DFT results

SrBi5O9 (P1, No. 1) was studied in r²SCAN+rVV10, where its volume equals 17.1 Å³ per atom.

AlGaN2(10-10) contacted by OsO2 was studied in r²SCAN with HSE06 band edges (remark: this method failed its lab check), where its electron barrier equals 3.31 eV and its hole barrier equals 0.87 eV.

Within r²SCAN, ordered Sr0.5Ca0.5AuZn (P-3m1, No. 164) is found to have a mean Bader basin volume (Sr) of 20.2 Å³, a mean Bader basin volume (Ca) of 13.7 Å³, a mean Bader basin volume (Au) of 32.9 Å³ and a mean Bader basin volume (Zn) of 20.4 Å³.

Si→C substitution at the CoSi2/Si(111) interface (type A) (sheet concentration of 1.95×10¹⁴ atoms/cm²) was studied in r²SCAN (remark: another sort of site lies lower; a lone dopant may differ; an idealized interface; this method failed its lab check), where its shift of the electron barrier (doped less clean) equals -0.01 eV.

Sr2Ge4Sb3As (Cm) was studied in HSE, where its theoretical band gap equals 0.27 eV.

Within r²SCAN, Sr2AgAl3 (Cm) is found to have an electron phonon coupling lambda of 0.53, a three lowest branches share of lambda of 28 %, a superconducting temperature of 1.4 K, a superconducting temperature anisotropic of 1.6 K, a superconducting temperature by McMillan's formula of 1.6 K and a superconducting temperature by Allen and Dynes formula of 1.6 K.

Cu2SnTe3(010)/AlInN2(100) [wurtzite (11-20)] was studied in r²SCAN+rVV10, where its shortest distance across equals 1.93 Å and its interface dipole equals 0.58 eV.

Within r²SCAN+rVV10, C3H3F3N4 (P21/c, No. 14) is found to have an electron density of states mass of 5.6 m_e, an effective density of conduction states at 300 K of 3.3e+20 per cm³, a distance to the next conduction band of 0.00 eV, a hole mass of 11 m_e, a hole density of states mass of 10 m_e and an effective density of valence states at 300 K of 8.5e+20 per cm³.

NiAsO4 (I41md, No. 109) was studied in Boltzmann equation in the hybrid HSE06 (remark: without scattering by spins), where its ratio of the best direction's lattice thermal conductivity to the worst's at 300 K by the Boltzmann equation in HSE06 equals 2.91, its lattice thermal conductivity in its worst direction at 300 K by the Boltzmann equation in HSE06 equals 6.67 W/(m K) and its mean lattice thermal conductivity in HSE06 at 300 K equals 10.9 W/(m K).

MgZnGeO4 (P4122, No. 91) was studied in r²SCAN, where its electrons per atom (filled shells, Zn 3d) equals 9.9, its band centre from the valence band top (filled shells, Zn 3d) equals -3.90 eV, its electrons per atom (filled shells, Ge 4s) equals 0.6, its band centre from the valence band top (filled shells, Ge 4s) equals -7.36 eV, its electrons per atom (filled shells, Ge 4p) equals 0.9 and its band centre from the valence band top (filled shells, Ge 4p) equals -4.37 eV.

Within HSE, p-type carriers in hexagonal Pr2O3 is found to have a Seebeck coefficient at 900 K (doping 1e+18 per cm³) of 897 μV/K, a Seebeck coefficient at 900 K (doping 1e+19 per cm³) of 698 μV/K, a Seebeck coefficient at 900 K (doping 1e+20 per cm³) of 500 μV/K and a Seebeck coefficient at 900 K (doping 1e+21 per cm³) of 306 μV/K.

Within r²SCAN, CaNiAs2 (I4/mmm, No. 139) is found to have a theoretical band gap of 0.00 eV.